Calculated properties

formula, symmetry, method, result
Ag3ZrF7, Cm, r²SCANh, unit cell volume 322.7 Å³; number of atoms in the cell 22
tetragonal GeIrLa, P4/nmm, r²SCAN+rVV10, unit cell volume (Z = 2) 130.5 Å³
La4SeS3Po2, Cm, GGA-PBEsol, unit-cell volume 611.4 Å³; number of formula units Z 2
cubic Co7Nb8O48ScSr16, Fm-3m, HSE, unit cell volume (320 atoms) 3776 Å³; volume per atom 11.80 Å³
orthorhombic B2Co3Ni, Fmm2, r²SCAN, conventional cell volume 207.1 Å³; number of atoms in the cell 24; volume per atom 8.630 Å³
rhombohedral GeSb2Se2Te2, R3m, DFT-LDA, unit-cell volume (hexagonal axes) 568.4 Å³; number of atoms in the cell 21
Ba2YTaO6, Fm-3m, r²SCAN, cell volume V (Z = 4) 605.2 Å³
tetragonal CCrTi3, P4/nmm, r²SCAN, unit-cell volume (Z = 2) 135.8 Å³; volume per atom 13.58 Å³
orthorhombic CdCu2GeSe2Te2, Fmm2, PET-MAD-S 1.6 (machine-learned potential), volume of the conventional unit cell 827.3 Å³; number of formula units Z 4; volume per atom 25.85 Å³
monoclinic AsClHg2, P2/m, r²SCAN+D4, unit-cell volume (8 atoms) 224.2 Å³
orthorhombic AlTaZr, Cmme, r²SCAN, unit cell volume 228.1 Å³; number of formula units Z 4
rhombohedral zirconium(IV) selenide, R3m, DFT-LDA, "volume of the unit cell (hexagonal axes, Z = 3) 213.1 Å³"
rhombohedral CdO2Zn, R3m, GGA-PBEsol, "cell volume (hexagonal axes, 12 atoms) 167.0 Å³; volume per atom 13.92 Å³"
cubic zinc telluride, F-43m, r²SCAN, unit cell volume 229.0 Å³; number of atoms in the cell 8
trigonal Co4FeMnNi2, P3m1, PET-OMat-S (machine-learned potential), unit cell volume (Z = 1) 87.25 Å³
Na2MoO4, Fd-3m, r²SCAN+rVV10, unit cell volume 732.9 Å³; number of formula units Z 8
hexagonal strontium monoaluminate, P6_322, GGA-PBE, cell volume (14 atoms) 201.6 Å³; volume per atom 14.40 Å³
Be2SeS, P-4m2, PBE+D3, unit cell volume 60.90 Å³; number of atoms in the cell 4
rhombohedral C3N2NbRu4, R-3m, r²SCAN, cell volume (hexagonal axes) 311.8 Å³; number of formula units Z 3
monoclinic AsNi2PdTe, P2_1/m, r²SCAN, conventional cell volume (Z = 2) 167.9 Å³
HfZr7Si8, Cm, PET-OMAD-S (machine-learned potential), volume of the unit cell 550.9 Å³; number of atoms in the cell 32; volume per atom 17.21 Å³
cubic boron monophosphide, -, GFN1-xTB (tight binding), volume of the unit cell 95.75 Å³; number of atoms in the cell 8
orthorhombic CaFeMgTe3, Pmc2_1, r²SCAN, cell volume V (24 atoms) 755.0 Å³
monoclinic OsSSb, P2_1/c, GGA-PBEsol, volume of the conventional unit cell 220.3 Å³; number of formula units Z 4
wurtzite InP, P63mc, Vashishta (force field), unit cell volume 103.4 Å³; number of atoms in the cell 4; volume per atom 25.84 Å³
monoclinic Al3GaI4S4, Cm, rVV10, volume of the conventional unit cell 711.5 Å³; number of formula units Z 2; volume per atom 29.65 Å³
hexagonal NaTe, P6_3/mmc, r²SCAN, volume of the unit cell 129.2 Å³; number of atoms in the cell 4
Ga3AsSb2, I-4m2, PBE+D3, conventional cell volume (12 atoms) 330.4 Å³
Na2In2GeS6, Cc, SCAN, unit cell volume 1117 Å³; number of formula units Z 4
rhombohedral CGe4HfSi4, R3m, MACE-MPA-0 (machine-learned potential), unit cell volume (hexagonal axes) 577.3 Å³; number of atoms in the cell 30; volume per atom 19.24 Å³
tetragonal SiS2, I-42d, PET-OMAD-S (machine-learned potential), unit-cell volume 261.1 Å³; number of formula units Z 4
rhombohedral CsO8Te3Y, R-3, revPBE, "unit cell volume (hexagonal axes, 78 atoms) 1485 Å³"